Computed values

Within HSE06 with spin–orbit coupling, AsBaMgPSr (#36) is found to have a conductivity-to-relaxation-time ratio (undoped, a direction, 900 K) of 0.00065 ×10¹⁸ per Ω m s, a conductivity-to-relaxation-time ratio (undoped, b direction, 900 K) of 0.00017 ×10¹⁸ per Ω m s and a conductivity-to-relaxation-time ratio (undoped, c direction, 900 K) of 0.00030 ×10¹⁸ per Ω m s.